According to rVV10, SbCl5 in P21/c has a unit cell volume of 1295 Å³, a number of atoms in the cell of 48 and a volume per atom of 26.98 Å³.
At the PBEsol level, BeHf2B in Amm2, orthorhombic shows a unit cell volume of 110.4 Å³ and a number of atoms in the cell of 8.
At the r²SCAN level, Heusler SnRh2Zr shows a unit cell volume of 273.4 Å³ and a number of formula units Z of 4.
At the r²SCAN level, Al3CuRh4 in R-3m, rhombohedral shows a unit cell volume (hexagonal axes) of 313.5 Å³, a number of formula units Z of 3 and a volume per atom of 13.06 Å³.
According to PBEsol+D3, C7H13Cl2N in P212121, orthorhombic has a unit cell volume (Z = 4) of 804.1 Å³.
According to SevenNet-0 (machine-learned potential), MgZnSe2 in Cm has a unit cell volume of 405.2 Å³ and a number of atoms in the cell of 16.
At the PBEsol level, Zr3Ba2O8 in C2/m, monoclinic shows a unit cell volume of 424.1 Å³ and a number of atoms in the cell of 26.
According to r²SCAN, BiTlF6 in R-3m, rhombohedral has a unit cell volume (hexagonal axes, Z = 3) of 415.7 Å³ and a volume per atom of 17.32 Å³.
At the r²SCAN level, CdPo in F-43m, cubic shows a unit cell volume of 307.8 Å³ and a number of atoms in the cell of 8.
At the r²SCAN level, Zn5Au5Pd2 in C2/m, monoclinic shows a unit cell volume (24 atoms) of 375.6 Å³.
According to PBEsol, monoclinic MoO2 has a unit cell volume (Z = 4) of 130.1 Å³.
According to GFN1-xTB (tight binding), MoWSe3S in P3m1, trigonal has a unit cell volume of 112.4 Å³ and a number of formula units Z of 1.
According to PET-MAD-S 1.6 (machine-learned potential), AlSb in P42/mnm, tetragonal has a unit cell volume (Z = 4) of 247.4 Å³.
According to r2SCAN+rVV10, BiGa3O6 in Pna21 has a unit cell volume of 502.0 Å³, a number of formula units Z of 4 and a volume per atom of 12.55 Å³.
According to r²SCAN, Zn3Pt2Sr in P6/mmm, hexagonal has a unit cell volume of 110.0 Å³ and a number of atoms in the cell of 6.
According to SCAN+rVV10, ordered BeSe0.5S0.5 in P-4m2, tetragonal has a unit cell volume of 62.49 Å³ and a number of atoms in the cell of 4.
At the LDA level, Al3PtCa in I4mm, tetragonal shows a unit cell volume of 189.4 Å³, a number of atoms in the cell of 10 and a volume per atom of 18.94 Å³.
According to LDA, Cu7Pb in Fm-3m has a unit cell volume of 404.8 Å³, a number of formula units Z of 4 and a volume per atom of 12.65 Å³.
According to r²SCAN, NaLi2B3F12 in Cmcm, orthorhombic has a unit cell volume (72 atoms) of 786.2 Å³ and a volume per atom of 10.92 Å³.
According to r2SCAN+rVV10, Cr2WMoSi8 in P-1, triclinic has a unit cell volume of 150.0 Å³, a number of formula units Z of 1 and a volume per atom of 12.50 Å³.
According to r²SCAN, Al2ZnB2ON4 in P21, monoclinic has a unit cell volume of 393.6 Å³ and a number of atoms in the cell of 40.
At the HSE06 level, B3 BeSe shows a unit cell volume (Z = 4) of 136.1 Å³.
According to AM05, Bi2Ca2Sr2S in I4/mmm, tetragonal has a unit cell volume (14 atoms) of 466.7 Å³.
At the r²SCAN level, ordered GaSb0.25P0.75 in P-43m, cubic shows a unit cell volume of 177.8 Å³, a number of atoms in the cell of 8 and a volume per atom of 22.23 Å³.
At the PBEsol level, FeSeS in P213, cubic shows a unit cell volume (Z = 4) of 167.0 Å³ and a volume per atom of 13.91 Å³.
At the PBEsol level, BeHg3Te3S in R3m shows a unit cell volume (hexagonal axes) of 684.1 Å³, a number of formula units Z of 3 and a volume per atom of 28.50 Å³.
At the mBEEF level, InNi2AgSb in P3m1, trigonal shows a unit cell volume (Z = 1) of 83.92 Å³ and a volume per atom of 16.78 Å³.
At the PBE level, Cd3S2Se in P3m1, trigonal shows a unit cell volume (12 atoms) of 325.0 Å³.
At the HSE06 level, CuCo2Ta3 in P4/mmm, tetragonal shows a unit cell volume (6 atoms) of 85.03 Å³ and a volume per atom of 14.17 Å³.
At the HSE06 level, GeV2O6 in P42/mnm, tetragonal shows a unit cell volume of 171.5 Å³ and a number of atoms in the cell of 18.
According to r²SCAN, GaN has a unit cell volume (Z = 2) of 45.78 Å³ and a volume per atom of 11.44 Å³.
At the r²SCAN level, Cs2SiTe3 in C2/m, monoclinic shows a unit cell volume of 1107 Å³ and a number of formula units Z of 4.